Computed values

r2SCAN with HSE06's shift predicts that amorphous As15Si9Te56S20 (remark: a learned potential made the glass; this method failed a lab check: Tauc gap, between like materials) has a calculated E$_{Tauc}$ of 0.836 eV. r2SCAN with HSE06's shift gives Ge$_{0.25}$Te$_{0.66}$Se$_{0.09}$ glass (remark: a learned potential made the glass; this method failed a lab check: Tauc gap, between like materials) a calculated E$_{Tauc}$ of 0.693 eV. r2SCAN with HSE06's shift predicts that Ge$_{0.19}$Si$_{0.2}$As$_{0.15}$Te$_{0.46}$ glass (remark: a learned potential made the glass; this method failed a lab check: Tauc gap, between like materials) has a calculated E$_{Tauc}$ of 0.570 eV. r2SCAN with HSE06's shift predicts that amorphous Hf57Al37Zr6 oxide (remark: a learned potential made the glass) has a calculated E$_{Tauc}$ of 5.545 eV and a refractive index at 633 nm of 1.980. r2SCAN with HSE06's shift predicts that Ge$_{0.37}$Te$_{0.48}$Se$_{0.15}$ glass (remark: a learned potential made the glass; this method failed a lab check: Tauc gap, between like materials) has a calculated E$_{Tauc}$ of 0.517 eV. r2SCAN with HSE06's shift gives amorphous In63Ge24Zn13 oxide (remark: a learned potential made the glass) a calculated E$_{Tauc}$ of 2.372 eV and a refractive index at 633 nm of 2.034. r2SCAN with HSE06's shift gives amorphous Zr73La27 oxide (remark: a learned potential made the glass) a calculated E$_{Tauc}$ of 5.12 eV and a refractive index at 633 nm of 2.143. r2SCAN with HSE06's shift predicts that Ga$_{0.2}$Sb$_{0.21}$Te$_{0.1}$Se$_{0.49}$ glass (remark: a learned potential made the glass; this method failed a lab check: Tauc gap, between like materials) has a calculated E$_{Tauc}$ of 1.444 eV. r2SCAN with HSE06's shift predicts that SiSrO$_{x}$N$_{y}$ glass (Si:Sr = 65:35, O:N = 41:59) (remark: a learned potential made the glass) has a calculated E$_{Tauc}$ of 4.277 eV and a refractive index at 633 nm of 1.872. r2SCAN with HSE06's shift predicts that Ta$_{0.72}$Si$_{0.28}$O$_{2.36}$ glass (remark: a learned potential made the glass) has a calculated E$_{Tauc}$ of 4.941 eV and a refractive index at 633 nm of 1.914. r2SCAN with HSE06's shift predicts that Hf$_{0.6}$Zr$_{0.18}$Si$_{0.13}$Y$_{0.09}$O$_{1.955}$ glass (remark: a learned potential made the glass) has a calculated E$_{Tauc}$ of 5.526 eV and a refractive index at 633 nm of 2.014. r2SCAN with HSE06's shift predicts that HfAlO$_{x}$N$_{y}$ glass (Hf:Al = 95:5, O:N = 52:48) (remark: a learned potential made the glass) has a calculated E$_{Tauc}$ of 3.363 eV and a refractive index at 633 nm of 2.448. r2SCAN with HSE06's shift gives Si$_{0.53}$Al$_{0.4}$Zr$_{0.07}$O$_{1.8}$ glass (remark: a learned potential made the glass) a calculated E$_{Tauc}$ of 6.009 eV and a refractive index at 633 nm of 1.583. r2SCAN with HSE06's shift predicts that Ti$_{0.56}$Hf$_{0.44}$O$_{2}$ glass (remark: a learned potential made the glass) has a calculated E$_{Tauc}$ of 4.189 eV and a refractive index at 633 nm of 2.269. r2SCAN with HSE06's shift gives Al$_{0.67}$W$_{0.33}$O$_{1.995}$ glass (remark: a learned potential made the glass) a calculated E$_{Tauc}$ of 4.36 eV and a refractive index at 633 nm of 1.788. r2SCAN with HSE06's shift gives Ge$_{0.16}$Si$_{0.11}$P$_{0.06}$Se$_{0.67}$ glass (remark: a learned potential made the glass; this method failed a lab check: Tauc gap, between like materials) a calculated E$_{Tauc}$ of 1.602 eV. r2SCAN with HSE06's shift predicts that amorphous Ge26As19Sb14Se41 (remark: a learned potential made the glass; this method failed a lab check: Tauc gap, between like materials) has a calculated E$_{Tauc}$ of 0.839 eV. r2SCAN with HSE06's shift gives Hf$_{0.63}$Lu$_{0.19}$Zr$_{0.1}$Ta$_{0.08}$O$_{1.945}$ glass (remark: a learned potential made the glass) a calculated E$_{Tauc}$ of 5.186 eV and a refractive index at 633 nm of 2.077. r2SCAN with HSE06's shift predicts that amorphous Si78Mg22 oxynitride with 62% N (remark: a learned potential made the glass) has a calculated E$_{Tauc}$ of 5.017 eV and a refractive index at 633 nm of 1.850. r2SCAN with HSE06's shift gives In$_{0.06}$Se$_{0.67}$S$_{0.27}$ glass (remark: a learned potential made the glass; this method failed a lab check: Tauc gap, between like materials) a calculated E$_{Tauc}$ of 1.509 eV. r2SCAN with HSE06's shift predicts that amorphous Sn6Se94 (remark: a learned potential made the glass; this method failed a lab check: Tauc gap, between like materials) has a calculated E$_{Tauc}$ of 1.439 eV. r2SCAN with HSE06's shift gives amorphous Si68P20K12 oxide (remark: a learned potential made the glass) a calculated E$_{Tauc}$ of 7.288 eV and a refractive index at 633 nm of 1.478. r2SCAN with HSE06's shift gives amorphous Al55Si45 oxide (remark: a learned potential made the glass) a calculated E$_{Tauc}$ of 6.197 eV and a refractive index at 633 nm of 1.585. r2SCAN with HSE06's shift predicts that Al$_{0.8}$Y$_{0.12}$Sc$_{0.08}$O$_{1.5}$ glass (remark: a learned potential made the glass) has a calculated E$_{Tauc}$ of 5.927 eV and a refractive index at 633 nm of 1.763. r2SCAN with HSE06's shift gives Al$_{0.51}$Hf$_{0.24}$Si$_{0.16}$Nb$_{0.09}$O$_{1.79}$ glass (remark: a learned potential made the glass) a calculated E$_{Tauc}$ of 4.576 eV and a refractive index at 633 nm of 1.816.